Computed values

Task: estimate the r2SCAN result for Sr3Ag4Si4 in Immm, No. 71.
Answer: volume of the conventional unit cell (Z = 2) 501.4 Å³ and volume per atom 22.79 Å³

Q: What does r2SCAN give for Cr2IrN in R3m, No. 160?
A: The conventional cell volume (hexagonal axes, 12 atoms) is 133.6 Å³.

Q: What does PET-OMat-S (machine-learned potential) give for CrAu8Ag2 in P-1, No. 2 (remark: not the ground state)?
A: The unit cell volume is 194.1 Å³ and the number of formula units Z is 1.

Task: estimate the rev-vdW-DF2 result for Pt2SSe3 in Pm.
Answer: volume of the unit cell 119.8 Å³ and number of formula units Z 1

Task: estimate the SevenNet-0+D3(BJ) (machine-learned potential) result for RbNaBi2O4 in C2 (remark: doubtful: it relaxed to a cell whose proportions differ from the given one's by over 8%).
Answer: cell volume (16 atoms) 305.7 Å³ and volume per atom 19.11 Å³

Q: What does PBEsol give for Ti2PdSi2 in P4/mbm, No. 127?
A: The cell volume V is 144.8 Å³ and the number of atoms in the cell is 10.

Task: estimate the PET-OMat-S (machine-learned potential) result for Cs2MgSiTe4 in I-42m, No. 121.
Answer: conventional cell volume (Z = 2) 637.2 Å³ and volume per atom 39.83 Å³

Task: estimate the r2SCAN result for V5Ga3O in P63/mcm, No. 193.
Answer: cell volume V (18 atoms) 234.9 Å³

Task: estimate the LDA result for KGeSb in P63mc.
Answer: unit-cell volume (6 atoms) 181.8 Å³

Task: estimate the PBEsol result for MnCo3 in Pm-3m, No. 221.
Answer: volume of the unit cell 41.00 Å³ and number of atoms in the cell 4

Q: What does r2SCAN+D3(BJ)+SOC give for Hf2RuCu in Fm-3m, No. 225?
A: The unit cell volume is 265.9 Å³ and the number of formula units Z is 4.

Task: estimate the mBEEF result for Hg3ZnS2Se2 in Cmm2.
Answer: unit cell volume 419.0 Å³ and number of formula units Z 2

Q: What does PBEsol give for MgCd2ZnSe4 in P-42m, No. 111?
A: The unit-cell volume is 208.7 Å³, the number of formula units Z is 1 and the volume per atom is 26.08 Å³.

Q: What does HSE03 give for Sb in I4/mmm, No. 139?
A: The unit cell volume is 54.41 Å³ and the number of atoms in the cell is 2.

Q: What does PET-MAD-S 1.6 (machine-learned potential) give for AlSb in P4/mmm, No. 123?
A: The unit cell volume (Z = 3) is 142.8 Å³.

Task: estimate the r2SCAN+U result for Sr7CaCo2Fe6O24 in Amm2, No. 38.
Answer: unit cell volume 902.4 Å³, number of formula units Z 2 and volume per atom 11.28 Å³

Q: What does LAK give for Mg3HfTi2N6 in C2/m?
A: The unit cell volume (24 atoms) is 248.9 Å³.

Q: What does PBE give for ScGa2AlN4 in P2/m, No. 10?
A: The conventional cell volume is 79.53 Å³ and the number of atoms in the cell is 8.

Q: What does r2SCAN give for NbPt8Ga2 in C2/m, No. 12?
A: The conventional cell volume is 337.3 Å³ and the number of atoms in the cell is 22.

Task: estimate the rev-vdW-DF2 result for Pb2ScNbO6 in Pmm2, No. 25.
Answer: unit cell volume (10 atoms) 138.7 Å³

Task: estimate the PBE result for CdCoO2 in P-4m2, No. 115 (remark: not the ground state).
Answer: unit-cell volume (Z = 1) 55.74 Å³

Q: What does CAM-B3LYP give for BaCa3S4 in Cmmm, No. 65?
A: The unit cell volume is 414.7 Å³ and the number of formula units Z is 2.

Q: What does r2SCAN give for VF2 in Pa-3, No. 205?
A: The conventional cell volume is 134.9 Å³, the number of atoms in the cell is 12 and the volume per atom is 11.24 Å³.

Task: estimate the r2SCAN result for La6Ir3Ga in P21/m, No. 11.
Answer: unit cell volume 599.4 Å³ and number of atoms in the cell 20